{"compound": "tetragonal Al-W-Mo compound AlW₄Mo₅", "space_group": "#123", "method": "MACE-MPA-0 (machine-learned potential)", "volume of the unit cell (Z = 1) [Å³]": 157.2}
{"compound": "stannite CdCu₂GeS₄", "method": "DFT (r2SCAN)", "cell volume V [Å³]": 316.6, "number of atoms in the cell": 16}
{"compound": "rutile-type ZrO2", "space_group": "P42/mnm", "method": "DFT (PBE)", "unit cell volume (Z = 2) [Å³]": 77.86}
{"compound": "trigonal indium gallium phosphide InGaP₂", "space_group": "#156", "method": "MACE-MPA-0 (machine-learned potential)", "cell volume V [Å³]": 286.2, "number of formula units Z": 3, "volume per atom [Å³]": 23.85}
{"compound": "rhombohedral NaHCl₂", "space_group": "#166", "method": "DFT (r2SCAN)", "volume of the unit cell (hexagonal axes) [Å³]": 273.4, "number of formula units Z": 3}
{"compound": "tetragonal lanthanum cobalt titanium oxide La₂CoTiO₆", "space_group": "#123", "method": "CHGNet 0.3.0 (machine-learned potential)", "conventional cell volume [Å³]": 122.4, "number of formula units Z": 1}
{"compound": "hexagonal Sr-La-Zn-Ag compound SrLa₂Zn₃Ag₃", "space_group": "#189", "method": "DFT (PBEsol)", "cell volume (9 atoms) [Å³]": 209.6}
{"compound": "monoclinic RbKI₂O₆", "space_group": "#6", "method": "SevenNet-l3i5 (machine-learned potential)", "volume of the conventional unit cell [Å³]": 192.5, "number of formula units Z": 1}
{"compound": "hexagonal Ga₃NP₂", "space_group": "#186", "method": "PET-MAD-S 1.6 (machine-learned potential)", "unit cell volume (12 atoms) [Å³]": 205.6}
{"compound": "V6AgNi", "space_group": "Pm-3", "method": "DFT (r2SCAN)", "unit cell volume [Å³]": 106.6, "number of formula units Z": 1}
{"compound": "monoclinic palladium bismuth antimonide Pd₃BiSb", "space_group": "#12", "method": "DFT (r2SCAN)", "unit-cell volume [Å³]": 391.6, "number of formula units Z": 4}
{"compound": "monoclinic sodium tin oxide Na₄SnO₃", "space_group": "#9", "method": "DFT-LDA", "cell volume [Å³]": 504.2, "number of formula units Z": 4}
{"compound": "tetragonal iron sulfide Fe₄S₅", "space_group": "#85", "method": "r2SCAN+rVV10", "unit-cell volume (Z = 2) [Å³]": 361.6, "volume per atom [Å³]": 20.09}
{"compound": "cubic Gd-Pd-Pb compound GdPd₂Pb", "space_group": "#225", "method": "DFT (PBE)", "cell volume (16 atoms) [Å³]": 334.9}
{"compound": "orthorhombic W-Mo-Ru-Ir compound WMoRu₃Ir₃", "space_group": "#38", "method": "DFT (r2SCAN)", "volume of the conventional unit cell (16 atoms) [Å³]": 226.9}
{"compound": "monoclinic nickel vanadium oxide NiV₂O₆", "space_group": "#12", "method": "r2SCAN+U", "volume of the conventional unit cell (18 atoms) [Å³]": 198.7}